Computed values

RPBE gives the (11-1) face of nickel iridium oxide NiIr3O6 in P2/m, No. 10 an adsorption energy of OH calculated with the RPBE functional of -0.02 eV, an adsorption energy of OOH calculated with the RPBE functional of 3.15 eV and a ΔE_OH* − ΔE_OOH* calculated with RPBE of -3.174 eV.